Simulation summary

Ni8AgAu3 in P-6m2, #187 by EAM (force field) → volume of the unit cell (12 atoms) 160.4 Å³, volume per atom 13.37 Å³
Li2SrSe2 in P-3m1, #164 by PBEsol → unit cell volume (Z = 1) 112.9 Å³, volume per atom 22.58 Å³
BaYZn2Ge2 in P63/mmc by r2SCAN → conventional cell volume 283.4 Å³, number of atoms in the cell 12
CsMo3S3 in P63/m by PBEsol → unit cell volume 325.0 Å³, number of formula units Z 2
CsGaSn2Te6 in P1, #1 by r2SCAN+rVV10 → conventional cell volume (Z = 1) 380.2 Å³
Ni4Bi3Sb in P-6m2, #187 by MACE-MPA-0 (machine-learned potential) → volume of the unit cell (Z = 1) 155.4 Å³, volume per atom 19.43 Å³
GdLu2H3O3 in P-6, #174 by HSE06 → cell volume 92.34 Å³, number of atoms in the cell 9, volume per atom 10.26 Å³
GaSbSeTe2 in Imm2, #44 by PBE → cell volume (Z = 4) 566.7 Å³
C16H14IN3S2 in P1, #1 by r2SCAN+D3(BJ) → unit cell volume (36 atoms) 402.6 Å³
La2Si in I4/mcm, #140 by r2SCAN → unit cell volume (Z = 4) 368.8 Å³
MgSnF4 in Pnna, #52 by r2SCAN → unit cell volume 320.6 Å³, number of atoms in the cell 24
BaLa2Nb2O9 in I4/mmm, #139 by r2SCAN → volume of the conventional unit cell (Z = 2) 397.5 Å³, volume per atom 14.20 Å³
LaHg3 in P6_3/mmc, #194 by r2SCAN → cell volume 207.7 Å³, number of formula units Z 2
Rb2InI3F2 in P4/mmm, #123 by r2SCAN+rVV10 → unit cell volume (8 atoms) 258.4 Å³, volume per atom 32.30 Å³
tungsten pentafluoride in C2/c, #15 by rVV10 → volume of the conventional unit cell (Z = 4) 334.7 Å³, volume per atom 13.95 Å³
Na2TaNbS6 in Fm-3m by PET-MAD-S 1.6+D3(BJ) (machine-learned potential) → unit cell volume 887.6 Å³, number of formula units Z 4